Simulation summary

compound; space group; case; functional; remark; result; experiment
RhV2C; #194; -; r²SCAN; -; "V 3d PDOS at E_F (states/eV/V atom) 1.02; Rh 4d PDOS at E_F (states/eV/Rh atom) 0.68; C 2p PDOS at E_F (states/eV/C atom) 0.064"; -
Ga2TeSe2; #9; conduction electrons; r2SCAN + SOC; -; "S (300 K, doping 1e+18 cm⁻³) -402 uV/K; S (300 K, doping 1e+19 cm⁻³) -218 uV/K; S (300 K, doping 1e+20 cm⁻³) -86 uV/K; S (300 K, doping 1e+21 cm⁻³) -62 uV/K"; -
AlCuTe2; #122; -; r2SCAN and r2SCAN+rVV10; signs depend on the cell's orientation; "clamped-ion electro-optic coefficient r41 -1.88 pm/V; clamped-ion electro-optic coefficient r63 -1.87 pm/V"; -
MnAgTlBr6; #149; -; r2SCAN+U+rVV10; -; V/N 28 A^3/atom; -
K2NaZnF6; Fm-3m; -; r²SCAN; -; magnetic moment per atom 0.1 μ_B/atom; -
antiperovskite AlSc3C; #221; -; r²SCAN; -; magnetic moment per atom 0.0 μ_B/atom; -
Ca3Sr5; #65; -; r²SCAN; -; V/N 51 A^3/atom; -
Ga2Se3; #109; valence-band holes; HSE06 + SOC; -; maximum power factor per unit relaxation time (PF/τ) for Seebeck magnitudes ≥ 100 μV/K at 300 K 5.0 ×10¹⁰ W/(m K² s); -
C28H30O2S2; #2; -; r2SCAN+rVV10; -; "average Bader volume per C atom 9.2 Å3; average Bader volume per H atom 7.2 Å3; average Bader volume per O atom 17.3 Å3; average Bader volume per S atom 25.9 Å3"; -
BaHCl3; #11; -; an estimate of Ce³⁺'s light (r2SCAN+U ΔSCF and a learned potential's force constants); -; "estimated Ce³⁺ Stokes shift 0.36 eV; estimated FWHM of each of the two Ce³⁺ emission bands at 300 K 233 meV"; -
CoCeSb2; #129; -; r²SCAN; -; "absorptive part of the interband relative permittivity at 0.5 eV 45; absorptive part of the interband relative permittivity at 0.75 eV 44; absorptive part of the interband relative permittivity at 1 eV 35; absorptive part of the interband relative permittivity at 1.25 eV 24; absorptive part of the interband relative permittivity at 1.5 eV 19; absorptive part of the interband relative permittivity at 2 eV 14"; -
Pnma BaBr2(101) on Pna21 MgSiN2(100); -; -; r2SCAN+rVV10; -; "interfacial work of separation 0.97 J/m^2; smallest cross-interface atomic separation 2.44 Å; interfacial dipole shift 1.37 eV"; -
Ga5RhZr3; #189; -; r²SCAN; metallic, and in good metals electrons carry most of the heat; "electronic contribution to the thermal conductivity at 300 K (Wiedemann–Franz law) 15 W/m·K; K/G 1.73; longitudinal acoustic velocity 5.57 km s⁻¹; speed of sound (transverse waves) 3.18 km s⁻¹; v_m 3.54 km s⁻¹; θ_Debye 408 K; minimum phonon thermal conductivity 1.0 W/m·K"; -
wolframite InTaO4; P2/c; -; r²SCAN; -; "first-order pressure coefficient of the electronic gap 29.3 meV/GPa; theoretical ∂E_g/∂(ln V) -5.55 eV; theoretical volume deformation potential of the minimum direct band gap -5.27 eV; incompressibility K 190 GPa"; bulk modulus 179 GPa (wolframite)
AgGdPbTe3; #11; -; r2SCAN+rVV10; -; formation energy -0.9 eV per atom; -
In4N2PAs; P3m1; -; PBEsol; -; minimum optical phonon frequency ω_min at the Γ point (imaginary modes negative) 31.99 cm-1; -